Calculated properties

We ran r2SCAN meta-GGA on Tm$_4$O$_4$(BO$_3$)Cl [P2$_1$/c] and found that its energy separation between the two highest valence bands is 0.00 eV.

When Sr2CeMnO6 [P21/c] is calculated with r2SCAN meta-GGA, the shear elastic modulus is 64 GPa and the Young's modulus E is 168 GPa.

When Sc$_2$WO$_6$ [P2/c] is calculated with r2SCAN meta-GGA, the bulk elastic modulus is 187 GPa.

We ran GW (G0W0@r2SCAN) on Ba2ZnO3 [C2/c] and found that its calculated energy gap is 4.96 eV.

When CaSmCuO$_3$Cl [P4/nmm] is calculated with r2SCAN+U (remark: 4f levels left out), the energy above the ground-state hull is 0.0 meV per atom, the density is 5.48 g/cm^3 and the net magnetic moment excluding 4f moments is 0.00 μB per formula unit.

When CaAl2Te4 [I422] (+1% biaxial strain in the (110) plane) is calculated with HSE06 hybrid DFT, the V/N is 32.1 Å^3/atom.

We ran r2SCAN meta-GGA on Pb$_2$P$_2$O$_7$ [P$\bar{1}$] and found that its shortest P–O bond length is 1.51 angstrom and its shortest Pb–O bond length is 2.42 angstrom.

We ran r2SCAN meta-GGA on Ca$_2$RhPt$_3$As$_4$ [P$\bar{4}$m2] and found that its shortest Pt–As bond length is 2.43 angstrom, its shortest Rh–As bond length is 2.53 angstrom and its shortest Ca–As bond length is 3.30 angstrom.

We ran PET-OMat-S (machine-learned potential) on Ta$_6$NiPt [Pm$\bar{3}$] and found that its formation enthalpy is -0.25 eV per atom.

When CoPtF$_6$ [R$\bar{3}$] (T/K = 600) is calculated with r2SCAN+U, the lattice contribution to the thermal conductivity is 4.3 W m⁻¹ K⁻¹, the isotope-pure lattice thermal conductivity (LTC) is 4.3 W m⁻¹ K⁻¹, the polycrystalline lattice thermal conductivity (100 nm grain size) is 3.6 W m⁻¹ K⁻¹, the lattice contribution to the thermal diffusivity is 1.4 mm²/s, the C$_V$ is 3.17 MJ/(m³ K) and the anharmonic phonon linewidth as a percentage of phonon frequency (weighted by heat capacity) is 5.6.

We ran r2SCAN+U on Na10Co4O9 [P-1] and found that its shear elastic modulus is 24.4 GPa, its Young's modulus E is 63.9 GPa, its negative ratio of transverse to axial strain is 0.31, its density is 3.14 g/cm^3, its incompressibility K is 55.8 GPa and its universal anisotropy factor A$_U$ is 0.23.

When La5Se6 [C2/m] is calculated with r2SCAN+rVV10, the single-crystal elastic constant C11 is 97.4 GPa, the single-crystal elastic constant C12 is 30.1 GPa, the single-crystal elastic constant C13 is 45.2 GPa, the single-crystal elastic constant C22 is 97.2 GPa, the single-crystal elastic constant C23 is 45.5 GPa and the single-crystal elastic constant C33 is 81.8 GPa.

We ran r2SCAN meta-GGA on YMg3Ru [P21/m] and found that its V/N is 21.9 Å^3/atom.

When a (100)-cut slab of La$_2$Pd$_2$Sn (~12 Å thick, indexed on the ordered crystal's axes) is calculated with HSE06 hybrid DFT, the density of states N(E) averaged over approximately E$_F$ ± 0.2 eV is 0.434 states/eV per atom.

When La2NP [P4/nmm] is calculated with optPBE-vdW, the formation enthalpy is -1.43 eV per atom.

We ran HSE06 + SOC on electrons as charge carriers in Ga$_2$GeTe [I$\bar{4}$2d] and found that its Seebeck coefficient at 900 K and a carrier concentration of 1e+18 cm⁻³ is -583 μV K⁻¹, its Seebeck coefficient at 900 K and a carrier concentration of 1e+19 cm⁻³ is -393 μV K⁻¹, its Seebeck coefficient at 900 K and a carrier concentration of 1e+20 cm⁻³ is -223 μV K⁻¹ and its Seebeck coefficient at 900 K and a carrier concentration of 1e+21 cm⁻³ is -103 μV K⁻¹.

When Ti$_3$Mo$_3$Ga$_2$ [Pmm2] is calculated with r2SCAN meta-GGA, the Ga 4p PDOS per atom integrated over occupied states is 2.5 and the occupied Ga 4p band centre relative to E$_F$ is -2.79 eV.

When oxygen-site nitrogen (N$_{\mathrm{O}}$) in YSc$_3$O$_6$ [Ia$\bar{3}$] is calculated with HSE06 hybrid DFT, the charge-state transition level (3+/2+) referenced to the VBM is 0.62 eV, the charge-state transition level (3+/2+) under the CBM is 4.81 eV, the charge-state transition level (2+/+) referenced to the VBM is 1.82 eV, the charge-state transition level (2+/+) under the CBM is 3.61 eV, the charge-state transition level (+/0) referenced to the VBM is 1.91 eV and the charge-state transition level (+/0) under the CBM is 3.52 eV.

When Ba2LaRuO6 [R-3, rhombohedral] (uniaxial strain ∥ [11-20]: +2%, transverse dimensions constant) is calculated with r2SCAN meta-GGA (remark: not the ground state), the net spin moment is 0.30 μ_B/atom.

When RbCrP2Se5S2 [C2] is calculated with HSE06 hybrid DFT, the calculated energy gap is 2.51 eV.

When oxygen-site phosphorus (P$_{\mathrm{O}}$) (4-fold site) in Sr$_3$Sc$_2$O$_5$Te [P4/mmm] (10% P doping) is calculated with r2SCAN meta-GGA, the total spin magnetic moment of the cell is 1 μB and the maximum site-projected spin moment is 0.451 μB.

We ran r2SCAN, averaged at 300 K, over all directions on Ba$_3$Sn$_3$Si$_2$O$_{13}$ [P$\bar{6}$2m] and found that its average hole effective mass is 5.25 m0.

When paracelsian-type SrGa$_2$Si$_2$O$_8$(0 1 0) surface (terminated by O (out of 3 O), with GaSiO$_2$, 2 O (out of 3 O) and O beneath) is calculated with r2SCAN meta-GGA, the out-of-plane displacement of outer oxygen atoms (positive away from the slab centre) is -0.66 angstrom.

When AlO(OH) [Cmc21] is calculated with r2SCAN+rVV10 and r2SCAN, the largest longitudinal piezoelectric stress constant is 1.23 C/m², the max. longitudinal piezo coefficient d is 5.8 pC/N, the maximum shear piezoelectric charge constant is 9.3 pC/N, the magnitude of d$_h$ is 6.0 pC/N, the longitudinal piezoelectric g constant maximised over direction is 82.1 mV m/N and the largest squared thickness coupling factor is 9.5 %.